Computed values

## Tl4GeBi2S (space group I-42m, tetragonal)
PBEsol results
unit-cell volume (16 atoms): 559.4 Å³
volume per atom: 34.96 Å³

## NdCsS2 (space group P63/mmc, hexagonal)
r2SCAN results
unit-cell volume: 250.9 Å³
number of formula units Z: 2

## PdO2F2 (space group P-1, triclinic)
r2SCAN+rVV10 results
unit-cell volume: 122.4 Å³
number of formula units Z: 2

## MoTa5C6 (space group C2/m, monoclinic)
r2SCAN results
unit-cell volume: 264.2 Å³
number of formula units Z: 2
volume per atom: 11.01 Å³

## ULi2I6 (space group P-31m, trigonal)
r2SCAN+rVV10 results
unit-cell volume: 324.9 Å³
number of atoms in the cell: 9
volume per atom: 36.10 Å³

## TaW3S6Te2 (space group Imm2, orthorhombic)
HSE06+D3(BJ) results
unit-cell volume (Z = 2): 448.5 Å³
volume per atom: 18.69 Å³

## zinc tin phosphide (space group R-3m, rhombohedral)
r2SCAN+rVV10 results
unit-cell volume (hexagonal axes): 547.4 Å³
number of formula units Z: 6

## Cd2SbAs2Cl (space group C2/c, monoclinic)
r2SCAN+rVV10 results
unit-cell volume (Z = 4): 657.8 Å³
volume per atom: 27.41 Å³

## IrThRb2O6 (space group R3, rhombohedral)
r2SCAN results
unit-cell volume (hexagonal axes, 30 atoms): 547.2 Å³
volume per atom: 18.24 Å³

## Nb2MoPt (space group Fm-3m)
MS2 results
unit-cell volume: 266.3 Å³
number of formula units Z: 4

## Ti2AlN (space group P63/mmc)
LDA results
unit-cell volume: 100.5 Å³
number of atoms in the cell: 8

## ilmenite sodium antimonate (space group R-3, rhombohedral)
PBEsol results
unit-cell volume (hexagonal axes, 30 atoms): 394.9 Å³